* Bi$_2$Se$_3$ in R$\bar{3}$m, rhombohedral: Boltzmann equation in r2SCAN+rVV10 r2SCAN BTE coherent share of κ$_{lat}$ at room temperature 7.00 %, max-to-min anisotropy ratio of the phonon thermal conductivity at room temperature from r²SCAN BTE calculations 3.34, minimum over directions of the lattice thermal conductivity κ$_l$ at room temperature from r2SCAN Boltzmann transport 0.80 W/(m·K), average phonon linewidth-to-frequency ratio at room temperature from the Boltzmann transport equation with r2SCAN 3.60 %, isotropically averaged lattice contribution to the thermal conductivity at room temperature (vdW-corrected r2SCAN) 2.04 W/(m·K) [experimental value: thermal conductivity = 2.4 W/(m K) (tetradymite, 300 K)]
* InLa$_2$Zn$_5$ in Cmcm, orthorhombic: r²SCAN number of 5d electrons per lanthanum atom in filled states 2.7, barycentre of the filled part of the La 5d band referenced to the Fermi energy -1.87 eV, number of 4f electrons per lanthanum atom in filled states 0.2, barycentre of the filled part of the La 4f band referenced to the Fermi energy -1.18 eV, number of 3d electrons per zinc atom in filled states 10, barycentre of the filled part of the Zn 3d band referenced to the Fermi energy -7.26 eV
* CsPO2S in P-1: r2SCAN+rVV10 vibrational free energy at 50 K 67 meV per atom, vibrational free energy at 100 K 63 meV per atom, vibrational free energy at 200 K 46 meV per atom, vibrational free energy at 298 K 21 meV per atom, vibrational free energy at 600 K -91 meV per atom, vibrational free energy at 1000 K -294 meV per atom
* CsOS$_2$V$_2$ in P4/mmm, tetragonal: r²SCAN net magnetization 0.00 μB/atom
* luzonite-type In$_{0.25}$Ga$_{0.75}$As, Ga 2p3/2 level: HSE06 binding energy below the valence band edge 1113.77 eV
* Ag$_2$AlF$_5$ in Cmcm, orthorhombic: HSE06 calculated minimum vertical gap between the valence and conduction bands 3.48 eV, calculated E$_g$^SOC 3.36 eV
* SrF$_2$(110) grown on ZnSnAs$_2$(110): r2SCAN+rVV10 with HSE06 band edges barrier height for holes going from SrF$_2$ to ZnSnAs$_2$ -5.43 eV, barrier height for electrons going from ZnSnAs$_2$ to SrF$_2$ 3.00 eV
* Cd$_2$O$_6$PbU in R$\bar{3}$, rhombohedral: HSE06 calculated electronic band gap 3.06 eV
* AsMg$_3$N in P4/mbm, tetragonal: r²SCAN avg. Bader vol. (Mg) 5.6 Å3, avg. Bader vol. (As) 38.2 Å3, avg. Bader vol. (N) 19.5 Å3
* C$_2$Hf$_4$Pd in Cmcm, orthorhombic: r²SCAN Pd-site V$_{zz}$ -15.4 ×10²¹ V/m², electric field gradient asymmetry η at the palladium nucleus 0.55, Pd NQCC (absolute value) 245 MHz, Pd NQR frequency ν$_{NQR}$ (highest line) 69.9 MHz, C-site V$_{zz}$ 0.27 ×10²¹ V/m², electric field gradient asymmetry η at the carbon nucleus 0.64
* CaPd$_6$Zn$_5$ in Cmmm, orthorhombic: r²SCAN Ca-site V$_{zz}$ -0.69 ×10²¹ V/m², electric field gradient asymmetry η at the calcium nucleus 0.22, Ca NQCC (absolute value) 0.685 MHz, Ca NQR frequency ν$_{NQR}$ (highest line) 0.146 MHz
* Ca$_2$F$_8$Rh in C2/m, monoclinic: r²SCAN effective hole mass 19° away from the [10$\bar{1}$] direction 13 m_e, effective hole mass 22° away from the [101] direction 26 m_e, hole eff. mass (b direction) 35 m_e
* La3NS3 in Pnma, at 300 K: r²SCAN κ$_{lat}$ 2.1 W/(m·K), isotopically pure lattice thermal conductivity 2.1 W/(m·K), lattice thermal conductivity of a polycrystal with 100 nm grains 1.6 W/(m·K), thermal diffusivity of the lattice 1.3 mm²/s, constant-volume heat capacity 1.56 MJ/(m³ K), C$_v$-weighted anharmonic phonon linewidth as % of frequency 1.9
* C$_4$H$_{14}$CdCl$_4$N$_2$ in P2$_1$/c, monoclinic, holes: r2SCAN + spin-orbit coupling thermoelectric power (TEP) at room temperature with doping of 1e+18 per cubic centimetre 716 μV/K, thermoelectric power (TEP) at room temperature with doping of 1e+19 per cubic centimetre 518 μV/K, thermoelectric power (TEP) at room temperature with doping of 1e+20 per cubic centimetre 321 μV/K, thermoelectric power (TEP) at room temperature with doping of 1e+21 per cubic centimetre 129 μV/K
* ZnGe$_x$Si$_{1-x}$As$_2$ (x = 0.893) in I$\bar{4}$2d, tetragonal, disordered solid solution: r²SCAN ΔE$_f$ -0.23 eV per atom
* V2Fe in P-3m1: HSE06 (remark: without LO-TO splitting) highest optical phonon frequency at Γ 328 cm^-1